monolayer MoxW1−xSe2 (x = 0.5) stacked on monolayer PtTe2; HSE06 with r²SCAN's spin-orbit shift; calculated band gap of PtTe2 0.646 eV; calculated band gap of Mo0.5W0.5Se2 1.76 eV
monolayer MoxW1−xS2 (x = 0.5) stacked on monolayer HfS2; HSE06 with r²SCAN's spin-orbit shift; calculated band gap of HfS2 2.01 eV; calculated band gap of Mo0.5W0.5S2 2.05 eV